CsBeVS3 (P21/m) by r2SCAN meta-GGA → magnetic moment per formula unit 0.00 μB
Ba₂LaRuO₆ (R3̄, No. 148) by r2SCAN+SOC (remark: not the ground state) → magnetic moment 2.99 μB/formula unit
orthorhombic MnMoN$_2$ (Pbcm, #57) by r2SCAN meta-GGA → magnetic moment 0.00 μB/formula unit
TlZnCl3 (Cmcm) by r2SCAN meta-GGA → M$_{tot}$ per f.u. 0.00 Bohr magnetons
monoclinic Sc$_2$Hf$_3$Ge$_4$ (P2$_1$/c, #14) by r2SCAN meta-GGA → magnetic moment 0.00 μB per formula unit
hexagonal La$_3$NiInS$_7$ (P6$_3$, #173) by r2SCAN meta-GGA → magnetic moment per formula unit 0.00 μB
monoclinic CrSbS$_4$ (C2/m, #12) by r2SCAN+rVV10 → net magnetic moment 0.00 μB per formula unit
cubic LiCaPdSb (F$\bar{4}$3m, #216) by r2SCAN+rVV10 → magnetic moment 0.00 μB per formula unit
YMn₅Ge₃ (Cmcm, No. 63) by r2SCAN meta-GGA → magnetic moment 0.00 μB per formula unit
trigonal Mo$_{32}$TeS$_{63}$ (P3m1, #156) by r2SCAN+rVV10 → M$_{tot}$ per f.u. 0.00 Bohr magnetons
orthorhombic Ca$_2$RuO$_4$ (Pbca, #61) by r2SCAN meta-GGA → magnetic moment 0.00 μB/formula unit
trigonal BaMn$_2$As$_2$ (P$\bar{3}$m1, #164) by r2SCAN meta-GGA → magnetic moment 0.00 μB per formula unit
trigonal In$_{12}$Ga$_{11}$Si$_2$P$_{23}$ (P3m1, #156) by r2SCANh → total spin moment per formula unit 0.00 μB
trigonal Ba$_2$PdBr$_2$ (P$\bar{3}$m1, #164) by optB86b-vdW → magnetic moment 0.00 μB/formula unit
rhombohedral Zr$_3$FeSe$_6$ (R$\bar{3}$, #148) by r2SCAN meta-GGA (remark: another spin order may be lower) → total spin moment 3.23 μB/formula unit
CrRh8Pt2 (C2/m) by r2SCAN meta-GGA → total magnetization 0.2 μB per formula unit
monoclinic BeB$_{12}$H$_{12}$ (C2/m, #12) by HSEsol → magnetic moment 0.00 μB/formula unit
trigonal Pt$_7$Ni$_2$ (P$\bar{3}$1m, #162) by DFT-LDA (remark: other calculations of this phase find no net moment) → net magnetic moment 3.16 μB/formula unit
orthorhombic NbVRhPt (Pmmm, #47) by r2SCAN meta-GGA → total spin moment 0.00 μB per formula unit
monoclinic TlCuUSe$_4$ (P2$_1$/m, #11) by r2SCAN+rVV10 → total spin moment per formula unit 0.00 μB
tetragonal Be$_{12}$V (I4/mmm, #139) by DFT (PBEsol) → total magnetic moment 0.35 μB per formula unit
tetragonal Li$_2$InAlS$_4$ (P$\bar{4}$2m, #111) by r2SCAN+rVV10 → total spin moment 0.00 μB/formula unit
orthorhombic TaMnPt$_2$ (Fmmm, #69) by HSE06 hybrid DFT (remark: another spin order may be lower) → magnetic moment per formula unit 3.49 μB
Ru3Ga (P63/mmc) by BLYP → magnetic moment per formula unit 0.68 μB